r2SCAN+rVV10 gives Pb6LaO7Br (space group Cmcm) a B/G of 1.83, a speed of longitudinal sound waves of 2.53 km s⁻¹, a transverse acoustic velocity of 1.42 km s⁻¹, a vm of 1.58 km s⁻¹, a Debye temperature of 171 K and a minimum lattice thermal conductivity κ_min of 0.40 W m-1 K-1.
r²SCAN predicts that hexagonal Sr3TaN3 (space group P6_3/m, no. 176) has a B/G of 2.95, a speed of longitudinal sound waves of 4.11 km s⁻¹, a transverse acoustic velocity of 1.98 km s⁻¹, a vm of 2.23 km s⁻¹, a Debye temperature of 240 K and a minimum lattice thermal conductivity κ_min of 0.59 W m-1 K-1.
r²SCAN gives Cr3N2 (space group I4/mmm) (remark: metallic, and in good metals electrons carry most of the heat) a B/G of 1.29, a speed of longitudinal sound waves of 7.89 km s⁻¹, a transverse acoustic velocity of 4.87 km s⁻¹, a vm of 5.38 km s⁻¹, a Debye temperature of 744 K and a minimum lattice thermal conductivity κ_min of 2.1 W m-1 K-1.
r2SCAN+rVV10 gives tetragonal Eu4Sb2O (space group I4/mmm, no. 139) (remark: metallic, and in good metals electrons carry most of the heat) a B/G of 1.59, a speed of longitudinal sound waves of 3.58 km s⁻¹, a transverse acoustic velocity of 2.10 km s⁻¹, a vm of 2.32 km s⁻¹, a Debye temperature of 228 K and a minimum lattice thermal conductivity κ_min of 0.47 W m-1 K-1.
r2SCAN+rVV10 predicts that rhombohedral La8IrPt3Te4 (space group R-3m, no. 166) (remark: metallic, and in good metals electrons carry most of the heat) has a B/G of 2.53, a speed of longitudinal sound waves of 3.50 km s⁻¹, a transverse acoustic velocity of 1.78 km s⁻¹, a vm of 1.99 km s⁻¹, a Debye temperature of 190 K and a minimum lattice thermal conductivity κ_min of 0.40 W m-1 K-1.
r2SCAN+rVV10 predicts that monoclinic Sr3Mg2As4 (space group C2/m, no. 12) has a B/G of 1.55, a speed of longitudinal sound waves of 4.59 km s⁻¹, a transverse acoustic velocity of 2.70 km s⁻¹, a vm of 3.00 km s⁻¹, a Debye temperature of 300 K and a minimum lattice thermal conductivity κ_min of 0.63 W m-1 K-1.
r2SCAN+rVV10 gives Cs2Au2Se3 (space group C2/c) a B/G of 2.80, a speed of longitudinal sound waves of 1.97 km s⁻¹, a transverse acoustic velocity of 0.97 km s⁻¹, a vm of 1.09 km s⁻¹, a Debye temperature of 101 K and a minimum lattice thermal conductivity κ_min of 0.21 W m-1 K-1.
Experiment gives Ir (Fm-3m) a longitudinal speed of sound of 5285 m/s (polycrystal, 293 K). Experiment gives Ir (fcc, Fm-3m) a transverse speed of sound of 3050 m/s, or 3.05 km/s and a Debye temperature of 425 K (0 K). r²SCAN gives hcp Ir (remark: metallic, and in good metals electrons carry most of the heat) a B/G of 2.49, a speed of longitudinal sound waves of 5.08 km s⁻¹, a transverse acoustic velocity of 2.60 km s⁻¹, a vm of 2.91 km s⁻¹, a Debye temperature of 357 K and a minimum lattice thermal conductivity κ_min of 0.97 W m-1 K-1.
r²SCAN predicts that orthorhombic LaCuGa2 (space group Cmmm, no. 65) (remark: metallic, and in good metals electrons carry most of the heat) has a B/G of 1.77, a speed of longitudinal sound waves of 4.57 km s⁻¹, a transverse acoustic velocity of 2.59 km s⁻¹, a vm of 2.88 km s⁻¹, a Debye temperature of 314 K and a minimum lattice thermal conductivity κ_min of 0.73 W m-1 K-1.
r²SCAN gives tetragonal MgIr8 (space group I4/mmm, no. 139) (remark: metallic, and in good metals electrons carry most of the heat) a B/G of 1.69, a speed of longitudinal sound waves of 5.24 km s⁻¹, a transverse acoustic velocity of 3.01 km s⁻¹, a vm of 3.34 km s⁻¹, a Debye temperature of 409 K and a minimum lattice thermal conductivity κ_min of 1.1 W m-1 K-1.
r²SCAN gives hexagonal Hf5Zr (space group P-62m, no. 189) (remark: metallic, and in good metals electrons carry most of the heat) a B/G of 1.86, a speed of longitudinal sound waves of 3.92 km s⁻¹, a transverse acoustic velocity of 2.19 km s⁻¹, a vm of 2.44 km s⁻¹, a Debye temperature of 257 K and a minimum lattice thermal conductivity κ_min of 0.58 W m-1 K-1.
r2SCAN+rVV10 predicts that orthorhombic Na3BaSr2Sb3 (space group Amm2, no. 38) has a B/G of 1.36, a speed of longitudinal sound waves of 3.84 km s⁻¹, a transverse acoustic velocity of 2.34 km s⁻¹, a vm of 2.59 km s⁻¹, a Debye temperature of 241 K and a minimum lattice thermal conductivity κ_min of 0.47 W m-1 K-1.
r2SCAN+U predicts that triclinic CrP4O12 (space group P-1, no. 2) has a B/G of 1.01, a speed of longitudinal sound waves of 5.26 km s⁻¹, a transverse acoustic velocity of 3.43 km s⁻¹, a vm of 3.76 km s⁻¹, a Debye temperature of 473 K and a minimum lattice thermal conductivity κ_min of 1.2 W m-1 K-1.
r²SCAN gives Y3ZrZn4 (space group P4/mmm) (remark: metallic, and in good metals electrons carry most of the heat) a B/G of 2.00, a speed of longitudinal sound waves of 4.54 km s⁻¹, a transverse acoustic velocity of 2.49 km s⁻¹, a vm of 2.78 km s⁻¹, a Debye temperature of 297 K and a minimum lattice thermal conductivity κ_min of 0.69 W m-1 K-1.
r²SCAN predicts that trigonal Hf2TiAs3 (space group P-3m1, no. 164) (remark: metallic, and in good metals electrons carry most of the heat) has a B/G of 1.65, a speed of longitudinal sound waves of 4.79 km s⁻¹, a transverse acoustic velocity of 2.78 km s⁻¹, a vm of 3.08 km s⁻¹, a Debye temperature of 343 K and a minimum lattice thermal conductivity κ_min of 0.81 W m-1 K-1.
r²SCAN predicts that La2WO6 (space group C2/c) has a B/G of 2.17, a speed of longitudinal sound waves of 4.97 km s⁻¹, a transverse acoustic velocity of 2.65 km s⁻¹, a vm of 2.97 km s⁻¹, a Debye temperature of 360 K and a minimum lattice thermal conductivity κ_min of 0.95 W m-1 K-1.
r²SCAN predicts that hexagonal La6NiGa2 (space group P-62m, no. 189) (remark: metallic, and in good metals electrons carry most of the heat) has a B/G of 3.01, a speed of longitudinal sound waves of 3.00 km s⁻¹, a transverse acoustic velocity of 1.44 km s⁻¹, a vm of 1.62 km s⁻¹, a Debye temperature of 157 K and a minimum lattice thermal conductivity κ_min of 0.35 W m-1 K-1.
r²SCAN predicts that orthorhombic YIr2B2 (space group Fddd, no. 70) (remark: metallic, and in good metals electrons carry most of the heat) has a B/G of 4.21, a speed of longitudinal sound waves of 4.95 km s⁻¹, a transverse acoustic velocity of 2.10 km s⁻¹, a vm of 2.37 km s⁻¹, a Debye temperature of 289 K and a minimum lattice thermal conductivity κ_min of 0.85 W m-1 K-1.
r²SCAN gives tetragonal Ti5Si2As (space group I4/mcm, no. 140) (remark: metallic, and in good metals electrons carry most of the heat) a B/G of 1.54, a speed of longitudinal sound waves of 7.41 km s⁻¹, a transverse acoustic velocity of 4.37 km s⁻¹, a vm of 4.84 km s⁻¹, a Debye temperature of 580 K and a minimum lattice thermal conductivity κ_min of 1.5 W m-1 K-1.
r²SCAN gives monoclinic Sc6N2S (space group C2/m, no. 12) (remark: metallic, and in good metals electrons carry most of the heat) a B/G of 2.17, a speed of longitudinal sound waves of 6.38 km s⁻¹, a transverse acoustic velocity of 3.41 km s⁻¹, a vm of 3.81 km s⁻¹, a Debye temperature of 435 K and a minimum lattice thermal conductivity κ_min of 1.1 W m-1 K-1.
r²SCAN gives monoclinic Ta3Nb4Au2 (space group C2/m, no. 12) (remark: metallic, and in good metals electrons carry most of the heat) a B/G of 3.06, a speed of longitudinal sound waves of 4.53 km s⁻¹, a transverse acoustic velocity of 2.16 km s⁻¹, a vm of 2.43 km s⁻¹, a Debye temperature of 277 K and a minimum lattice thermal conductivity κ_min of 0.72 W m-1 K-1.
r²SCAN gives V4GaSn (space group P4/mmm) (remark: metallic, and in good metals electrons carry most of the heat) a B/G of 1.33, a speed of longitudinal sound waves of 5.76 km s⁻¹, a transverse acoustic velocity of 3.53 km s⁻¹, a vm of 3.90 km s⁻¹, a Debye temperature of 469 K and a minimum lattice thermal conductivity κ_min of 1.2 W m-1 K-1.
r²SCAN gives cubic Dy6Mn23 (space group Fm-3m, no. 225) (remark: metallic, and in good metals electrons carry most of the heat) a B/G of 1.14, a speed of longitudinal sound waves of 4.53 km s⁻¹, a transverse acoustic velocity of 2.88 km s⁻¹, a vm of 3.17 km s⁻¹, a Debye temperature of 362 K and a minimum lattice thermal conductivity κ_min of 0.84 W m-1 K-1.
r²SCAN predicts that monoclinic Y3PdSi3 (space group C2/m, no. 12) (remark: metallic, and in good metals electrons carry most of the heat) has a B/G of 1.54, a speed of longitudinal sound waves of 5.97 km s⁻¹, a transverse acoustic velocity of 3.52 km s⁻¹, a vm of 3.90 km s⁻¹, a Debye temperature of 425 K and a minimum lattice thermal conductivity κ_min of 0.97 W m-1 K-1.
r²SCAN gives tetragonal Ba2Zn2SbAsF2 (space group P4mm, no. 99) a B/G of 2.02, a speed of longitudinal sound waves of 3.80 km s⁻¹, a transverse acoustic velocity of 2.08 km s⁻¹, a vm of 2.32 km s⁻¹, a Debye temperature of 243 K and a minimum lattice thermal conductivity κ_min of 0.55 W m-1 K-1.
r²SCAN predicts that monoclinic Ta4Nb3Au2 (space group C2/m, no. 12) (remark: metallic, and in good metals electrons carry most of the heat) has a B/G of 3.09, a speed of longitudinal sound waves of 4.40 km s⁻¹, a transverse acoustic velocity of 2.09 km s⁻¹, a vm of 2.36 km s⁻¹, a Debye temperature of 269 K and a minimum lattice thermal conductivity κ_min of 0.70 W m-1 K-1.
r²SCAN predicts that rhombohedral Ca3Ni7Si2 (space group R-3m, no. 166) (remark: metallic, and in good metals electrons carry most of the heat) has a B/G of 2.10, a speed of longitudinal sound waves of 5.63 km s⁻¹, a transverse acoustic velocity of 3.04 km s⁻¹, a vm of 3.39 km s⁻¹, a Debye temperature of 413 K and a minimum lattice thermal conductivity κ_min of 1.1 W m-1 K-1.
r²SCAN predicts that orthorhombic BaCaGa3 (space group Cmcm, no. 63) (remark: metallic, and in good metals electrons carry most of the heat) has a B/G of 1.57, a speed of longitudinal sound waves of 4.06 km s⁻¹, a transverse acoustic velocity of 2.38 km s⁻¹, a vm of 2.64 km s⁻¹, a Debye temperature of 259 K and a minimum lattice thermal conductivity κ_min of 0.53 W m-1 K-1.
r²SCAN gives cubic CrSbSe (space group P2_13, no. 198) a B/G of 1.50, a speed of longitudinal sound waves of 4.70 km s⁻¹, a transverse acoustic velocity of 2.79 km s⁻¹, a vm of 3.09 km s⁻¹, a Debye temperature of 329 K and a minimum lattice thermal conductivity κ_min of 0.73 W m-1 K-1.
r²SCAN gives tetragonal ordered Hf2.5Ti0.5Rh2 (space group P4/mmm, no. 123) (remark: metallic, and in good metals electrons carry most of the heat) a B/G of 3.08, a speed of longitudinal sound waves of 4.33 km s⁻¹, a transverse acoustic velocity of 2.06 km s⁻¹, a vm of 2.32 km s⁻¹, a Debye temperature of 265 K and a minimum lattice thermal conductivity κ_min of 0.69 W m-1 K-1.
r²SCAN predicts that cubic ordered Ba0.5Sr0.5B6 (space group Fm-3m, no. 225) (remark: metallic, and in good metals electrons carry most of the heat) has a B/G of 1.16, a speed of longitudinal sound waves of 9.14 km s⁻¹, a transverse acoustic velocity of 5.79 km s⁻¹, a vm of 6.37 km s⁻¹, a Debye temperature of 857 K and a minimum lattice thermal conductivity κ_min of 2.4 W m-1 K-1.
r2SCAN+rVV10 predicts that rhombohedral KErTe2 (space group R-3m, no. 166) has a B/G of 1.56, a speed of longitudinal sound waves of 3.32 km s⁻¹, a transverse acoustic velocity of 1.95 km s⁻¹, a vm of 2.16 km s⁻¹, a Debye temperature of 198 K and a minimum lattice thermal conductivity κ_min of 0.38 W m-1 K-1.